Computed values

We ran HSE06 on CaBa2SbBr2Cl in P4/mmm, No. 123 and found that its volume of the conventional unit cell (Z = 1) is 283.0 Å³ and its volume per atom is 40.43 Å³.
We ran PBEsol on MoSi2C3 in P63mc and found that its volume of the conventional unit cell (12 atoms) is 133.0 Å³.
When MgEu2H6 in P-3m1, No. 164 is calculated with r2SCAN, the unit cell volume (9 atoms) is 102.1 Å³.
We ran PBE on Ga2NTe in R-3m and found that its unit-cell volume (hexagonal axes, 12 atoms) is 212.5 Å³.